First-principles data

Zn2HgCd3Se6 (space group P3m1, trigonal), (0001) biaxial strain, ε = +0.75% / DFT-PBE / strain energy: 0.661 meV per atom / mean in-plane stress (negative in compression): 0.591 GPa
TaTiInO6 (space group P4_2nm, tetragonal), temperature: 300, bands: hse06, carriers: holes, doping: 19 / AMSET (r2SCAN's bands fitted to HSE06's, with spin-orbit coupling) / AMSET thermopower at 300 K for 10¹⁹ cm⁻³ hole doping: 314 μV/K / AMSET power factor S²σ at optimal hole doping at 300 K: 8.7 μW/(cm K²) / maximum p-type thermoelectric figure of merit at 300 K (assumed κL): 0.24